Simulation summary

Ge1 Li2 Pb1 Se4 [Cm] by r2SCAN meta-GGA → hole mass (along b) 0.57 m_e, hole mass (at 9° from the normal to the ab plane) 0.63 m_e, hole mass (at 9° from a) 1.3 m_e